Task: estimate the HSE result for B8 MnO.
Answer: volume of the conventional unit cell 43.68 Å³ and number of atoms in the cell 4

Task: estimate the LDA result for tetragonal TaNbN2 (space group P4/mmm, tetragonal).
Answer: volume of the conventional unit cell (4 atoms) 41.89 Å³ and volume per atom 10.47 Å³